- K2RbSc3Te6 in Cm: DFT (PBEsol) cell volume V 767.3 Å³, number of formula units Z 2, volume per atom 31.97 Å³
- AuCuSr in P-6m2: r²SCAN+rVV10 cell volume V 69.81 Å³, number of formula units Z 1